Calculated properties

| Crystal | Space group | Theory | Remark | Result |
|---|---|---|---|---|
| potassium silver fluoride (KAg<sub>2</sub>F<sub>4</sub>) | C2/c | DFT (r2SCAN) | - | energy above hull (E<sub>hull</sub>) 26 meV per atom; cohesive energy 3.21 eV/atom; D<sub>calc</sub> 4.82 g cm⁻³ |
| Na2Sm2PaS6 | C2/m | r²SCAN+rVV10 | 4f levels left out | energy above hull (E<sub>hull</sub>) 43 meV per atom; D<sub>calc</sub> 4.58 g cm⁻³; total magnetization excluding 4f moments 1 μB per formula unit; ΔH<sub>f</sub> (incl. SOC) -2.010 eV/atom |